First-principles data

At the constrained RPA (on r²SCAN's bands without spin) level, AgF$_2$ in Pna2$_1$ (bands: r2scan) shows an on-site Coulomb repulsion U in the frontier d bands from constrained RPA of 3.1 eV, a U_cRPA/W for the frontier d states of 1.98 and an energy cost of moving an electron between two ions divided by the hopping broadening of its orbitals of 1.95.